Crystal  Space group  System  Functional  Result
P6/mmm ScB2(10-11) on R-3m RbDyO2(0001)  -  -  r2SCAN+rVV10  closest atomic contact across the interface 3.50 angstrom; interface dipole Δ 2.32 eV
defect pyrochlore CsFe₂F₆  Pnma  -  r2SCAN+U  E_f -2.8 eV/atom
Ti₂RhPdCu₂Al₂  P4̄m2  -  r²SCAN  C_abs/V of a small sphere in water (400–700 nm) 14 μm²/μm³; C_abs/V of a small sphere in water (700–1350 nm) 4.4 μm²/μm³
CaAgP  Pnma  -  r²SCAN  electric field gradient V_zz at P 5.46 ×10²¹ V/m²; electric field gradient asymmetry η at the phosphorus nucleus 0.51
HgCrBr3  R-3  -  r2SCAN+U+rVV10 shifted to the HSE06 gap  theoretical absorption edge offset above E_g 0.11 eV; photon energy at which the direct absorption coefficient reaches 10 μm⁻¹ 2.04 eV; direct absorption coefficient at 589 nm 9.1 per μm; η_max of an ideal 0.5 μm thick solar cell (direct transitions only) 23.4 %
Cd₃Pt₄Ga  I4/mmm  -  PET-OMAD-S (machine-learned potential)  stiffness matrix element C44 58.48 GPa; Voigt-Reuss-Hill Poisson ratio ν_VRH 0.361; polycrystalline longitudinal elastic wave velocity v_l 3.875 km s⁻¹; polycrystalline transverse sound velocity 1.804 km s⁻¹; θ_D from elastic constants 239.3 K
Ti₂ZrMoC₄  R3m  -  HSE06  electronic density of states near the Fermi level (within about 0.4 eV) 0.196 states/eV per atom
TbAl₃  R3̄m  -  r²SCAN  stiffness coefficient c11 127 GPa; stiffness coefficient c12 33.0 GPa; stiffness coefficient c13 56.0 GPa; stiffness coefficient c33 164 GPa; stiffness coefficient c44 75.4 GPa; stiffness coefficient c14 -3.1 GPa
Ca₂NiTe₄O₁₀Cl₂  P1̄  -  HSE06  highest Ni on-site moment magnitude within atom-centered spheres 1.69 μ_B
Y₃AgGa₃  C2/m  (101̄) surface plane  r²SCAN  γ_surf 1.2 J/m²
ordered Mg₀.₂₅Cd₀.₇₅S₀.₈₇₅Se₀.₁₂₅  P3m1  -  TASK  theoretical E_g 2.5 eV
Zr5Zn4  P63/mcm  -  r²SCAN  worst-axis ρ_0λ 31.8 ×10⁻¹⁶ Ω m²
BaZnF₄  Cmc2₁  -  r²SCAN  net spin moment 0.0 μB/atom
La₂YMnS₅  Cmc2₁  -  r²SCAN  net spin moment 0.0 μB/atom
ordered K₀.₅Li₀.₅SnCl₃  P1  -  r2SCAN+rVV10  electron mass 13° off the [110] direction 0.61 m_0; electron mass 12° off the [11̄0] direction 0.70 m_0; electron effective mass at 5° from the normal to the ab plane 3.6 m_0
BaAuAg  C2/m  -0.75% uniaxial strain along [100]  r²SCAN  largest Au–ligand distance in the first coordination shell 2.860 angstrom; average transverse strain 0.183 %